{"formula": "alpha-ThSi2-type SrSi2", "case": "holes", "xc": "r²SCAN + SOC", "remark": "The undoped crystal's own electrons and holes change the coefficient by 10 μV/K or more up to 10²¹ per cm³ at 300 K, up to 10²¹ at 600 K and up to 10²¹ at 900 K, and the second set's often at heavier doping and lower temperature too. Those values, of which some even have their sign reversed, hang on the overlap, and on giving electrons and holes the same relaxation time. r2SCAN can close a real gap. HSE06 gives these bands no gap", "Seebeck coefficient S at T = 600 K and doping concentration 1e+18 cm⁻³ [μV K⁻¹]": -2, "Seebeck coefficient S at T = 600 K and doping concentration 1e+19 cm⁻³ [μV K⁻¹]": -2, "Seebeck coefficient S at T = 600 K and doping concentration 1e+20 cm⁻³ [μV K⁻¹]": -2, "Seebeck coefficient S at T = 600 K and doping concentration 1e+21 cm⁻³ [μV K⁻¹]": 0}
{"formula": "LiNO3·3H2O", "sg": "Cmcm", "xc": "r²SCAN+rVV10", "mean Li Bader volume [Å³]": 2.9, "mean N Bader volume [Å³]": 5.9, "mean H Bader volume [Å³]": 1.9, "mean O Bader volume [Å³]": 16.8}
{"formula": "Dy3 N1 Te3", "sg": "P21/c", "xc": "r²SCAN+rVV10", "ΔE(VB1–VB2) [eV]": 0.22}
{"formula": "Ag1 Ni4 Sc1", "sg": "F-43m", "xc": "r²SCAN + SOC", "orbital moment per Sc atom (M ∥ a) [μ_B]": -0.002, "orbital moment per Ni atom (M ∥ a) [μ_B]": 0.033}
{"formula": "Ni3 Rh4 Si1", "sg": "I4/mmm", "xc": "r²SCAN", "plasma frequency ω_p [eV]": 3.78, "root mean square (RMS) electron velocity on the Fermi surface [×10⁵ m/s]": 2.89, "ρ·λ [×10⁻¹⁶ Ω m²]": 10.6, "ħω_p,min [eV]": 3.60, "ω_p,max [eV]": 3.87, "ρ × λ (best axis) [×10⁻¹⁶ Ω m²]": 10.1}
{"formula": "ernstburkeite (C2H30MgO18S2)", "xc": "r²SCAN+rVV10", "m_e* (DOS) [m_e]": 0.57, "effective density of states for electrons at T = 300 K [cm^-3]": 1.1e+19, "energy separation to the next conduction band [eV]": 1.94, "valence-band hole effective mass [m_e]": 47, "m*_DOS,h [m_e]": 17, "valence-band effective DOS at 300 K [cm^-3]": 1.7e+21}
{"formula": "alpha-Li2O", "case": "O-site vacancy", "xc": "HSE", "remark": "further charges may be stable", "(2+/+) CTL above the VBM [eV]": 2.13, "(2+/+) CTL below the CBM [eV]": 4.52, "(+/0) CTL above the VBM [eV]": 3.70, "(+/0) CTL below the CBM [eV]": 2.96}
{"formula": "AlSi8As", "sg": "R3m", "xc": "Boltzmann equation in r²SCAN+rVV10", "coherence fraction κ_C/(κ_P + κ_C) at 300 K from r2SCAN BTE calculations [%]": 0.98, "max-to-min anisotropy ratio of the phonon thermal conductivity at 300 K from r²SCAN BTE calculations": 2.45, "minimum over directions of the lattice thermal conductivity κ_l at 300 K from r2SCAN Boltzmann transport [W/(m K)]": 28.94, "average phonon broadening relative to mode frequency at 300 K from the BTE with the r2SCAN functional [%]": 0.32, "average κ_L at 300 K (BTE, r2SCAN) [W/(m K)]": 56.88, "average lattice thermal conductivity at 300 K for a grain size of 20 nm (r2SCAN+rVV10) [W/(m K)]": 9.34}
{"formula": "B1 Fe1 Y1", "sg": "P4/nmm", "case": "under biaxial strain of +2% in the (001) plane", "xc": "MS1", "remark": "doubtful: it relaxed to a cell whose proportions differ from the given one's by over 8%", "density of states within about 0.2 eV of the Fermi energy [states/eV per atom]": 0.524, "spin polarization around the Fermi energy [%]": -12.02, "maximum site-projected spin moment [μ_B]": 1.620, "energy difference ΔE with respect to the unstrained lattice [meV per atom]": 9.933, "mean in-plane stress (negative in compression) [GPa]": 4.899}
{"formula": "InAlN2", "sg": "Pna21", "case": "(100) surface, ending in InN over Al, from the bulk band edges", "xc": "r²SCAN", "E_vac − E_CBM [eV]": 3.80}
{"formula": "Ba2 Pd12 Si7", "sg": "P-6", "xc": "r²SCAN", "interband part of Im ε(ω) at a photon energy of 0.5 eV": 82, "interband part of Im ε(ω) at a photon energy of 0.75 eV": 60, "interband part of Im ε(ω) at a photon energy of 1 eV": 45, "interband part of Im ε(ω) at a photon energy of 1.25 eV": 32, "interband part of Im ε(ω) at a photon energy of 1.5 eV": 24, "interband part of Im ε(ω) at a photon energy of 2 eV": 16}
{"formula": "Hf0.5Zr0.5Se3", "sg": "P21/m", "case": "random alloy", "xc": "r²SCAN+rVV10", "volume per atom [Å^3/atom]": 23.9}
{"formula": "trigonal LiNbO3", "xc": "MS-B86bl", "enthalpy of formation [eV atom⁻¹]": -2.49, "measured": "formation enthalpy = -1338 kJ/mol"}
{"formula": "Ga1 In1 O4 Zn1", "sg": "P2/m", "case": "substitutional N impurity at the O site next to a Ga-site vacancy, ordered arrangement of the alloy atoms", "xc": "r²SCAN", "remark": "the host may rearrange around N_O–v_Ga(+4); N_O–v_Ga(+4) may not be converged; N_O(+4) may not be converged; the host may rearrange around v_Ga(0); v_Ga can rearrange into a lower defect", "binding energy for (N_{O}-V_{Ga})^{4+} formed from N_{O}^{4+} + V_{Ga}^{0} (energy released on pairing) [eV]": 5.82}
{"formula": "C4H2Cl2N4O2", "sg": "C2/c", "case": "S on O's site, site 8f at 0.02 0.16 0.08", "xc": "r²SCAN+rVV10 with HSE06 band edges", "remark": "further charges may be stable", "(+/0) CTL above the VBM [eV]": 0.16, "(+/0) CTL below the CBM [eV]": 3.34}
{"formula": "F8 Fe2 Mn1", "sg": "Cmmm", "xc": "HSE", "enthalpy of formation [eV atom⁻¹]": -2.74}